Simulation summary

## NaNiMn12Fe3W6O36 in P1
r2SCAN+U results
total spin moment per formula unit: 17.00 μB